Computed values

According to r²SCAN, WTiLiSbO8 (P-421m, tetragonal) has a volume of the conventional unit cell (24 atoms) of 263.5 Å³ and a volume per atom of 10.98 Å³.

At the optB88-vdW level, TiPtSi (titanium platinum silicide) (F-43m, cubic) shows a volume of the conventional unit cell of 205.5 Å³ and a number of formula units Z of 4.

According to MACE-MPA-0 (machine-learned potential), TiCSi2O8 (C2) has a volume of the conventional unit cell (Z = 2) of 306.7 Å³.

At the r2SCAN+rVV10 level, La2CuSe4 (lanthanum copper selenide) (P21/m, monoclinic) shows a volume of the conventional unit cell of 343.7 Å³ and a number of formula units Z of 2.

At the N12 level, Hg3Se2S (Cm, monoclinic) shows a volume of the conventional unit cell of 339.3 Å³, a number of formula units Z of 2 and a volume per atom of 28.28 Å³.

At the PET-OMAD-S (machine-learned potential) level, wurtzite AlAs (P63mc, hexagonal) shows a volume of the conventional unit cell (Z = 2) of 91.57 Å³.

At the SevenNet-0 (machine-learned potential) level, Y4Co2Sn5 (C2/m) shows a volume of the conventional unit cell of 521.4 Å³ and a number of atoms in the cell of 22.

According to r²SCAN, Sc4Fe7Si (scandium iron silicide) (P-3m1, trigonal) has a volume of the conventional unit cell of 175.3 Å³ and a number of formula units Z of 1.

At the HSE06 level, BeZn2CdTe4 (beryllium zinc cadmium telluride) (P-42m, tetragonal) shows a volume of the conventional unit cell (8 atoms) of 229.1 Å³.

According to r²SCAN, Ca3LaH9 (calcium lanthanum hydride) (Cm, monoclinic) has a volume of the conventional unit cell (78 atoms) of 995.3 Å³.

At the Stillinger-Weber (force field) level, wurtzite HgTe shows a volume of the conventional unit cell of 134.8 Å³ and a number of formula units Z of 2.

At the GFN1-xTB (tight binding) level, SnGe (tin germanide) (Imm2, orthorhombic) shows a volume of the conventional unit cell of 570.7 Å³ and a number of formula units Z of 10.

At the r2SCAN+U level, Sr2CuWO6 (I4/m) shows a volume of the conventional unit cell (Z = 2) of 248.8 Å³ and a volume per atom of 12.44 Å³.

At the r²SCAN level, zinc-blende CuBr shows a volume of the conventional unit cell (Z = 4) of 181.0 Å³.

According to rVV10, Hf2InN (hafnium indium nitride) (R-3m, rhombohedral) has a volume of the conventional unit cell (hexagonal axes) of 207.4 Å³ and a number of atoms in the cell of 12.

At the SG4 level, intermetallic Ca6NiPd2In3 (Cmmm, orthorhombic) shows a volume of the conventional unit cell of 574.8 Å³, a number of formula units Z of 2 and a volume per atom of 23.95 Å³.

According to r²SCAN, Pd2Sr2TeSeO12 (C2, monoclinic) has a volume of the conventional unit cell (36 atoms) of 489.8 Å³ and a volume per atom of 13.61 Å³.

At the r2SCAN+U level, Hg2WO4 (mercury tungsten oxide) (C2/c, monoclinic) shows a volume of the conventional unit cell of 458.9 Å³, a number of atoms in the cell of 28 and a volume per atom of 16.39 Å³.

According to r²SCAN, ZnSr2S2F2 (P-4m2, tetragonal) has a volume of the conventional unit cell (7 atoms) of 133.4 Å³ and a volume per atom of 19.05 Å³.

According to r²SCAN, rock-salt ScBi (Fm-3m) has a volume of the conventional unit cell of 217.2 Å³ and a number of atoms in the cell of 8.

According to r²SCAN, NiZr3S6 (nickel zirconium sulfide) (P-31c, trigonal) has a volume of the conventional unit cell (Z = 2) of 394.0 Å³.

According to r²SCAN, PbSO4 (I41/a) has a volume of the conventional unit cell of 317.8 Å³ and a number of atoms in the cell of 24.

At the SG4 level, intermetallic NbVMn2 (Cmmm, orthorhombic) shows a volume of the conventional unit cell of 101.7 Å³ and a number of formula units Z of 2.

At the HSE06 level, SrCaSn2Te4 (P2/m) shows a volume of the conventional unit cell of 272.3 Å³ and a number of formula units Z of 1.